Simulation summary

Ta4NiSi (space group I422, No. 97) by a sum over the Fermi surface (r2SCAN on LDA's structure, without spin-orbit coupling) → resistivity times mean free path, along the worst axis 33.8 10⁻¹⁶ Ω m², spin polarisation of the current, negative for the minority spin 0.0 %
Nb2Te (space group P4/mmm) by a sum over the Fermi surface (r2SCAN on LDA's structure, without spin-orbit coupling) → resistivity times mean free path, along the worst axis 106.5 10⁻¹⁶ Ω m², spin polarisation of the current, negative for the minority spin 0.0 %